- rhombohedral Bi$_2$Te$_2$S(0001) covered by tetragonal TaP(103): r2SCAN+rVV10 (remark: this method failed a lab check: work of separation) work of separation 0.44 J/m²
- monoclinic Al$_2$O$_3$(100) covered by tetragonal Ba$_2$SnO$_4$(001): r2SCAN+rVV10 work of separation 0.74 J/m², shortest distance across 1.93 Å, interface dipole -2.72 eV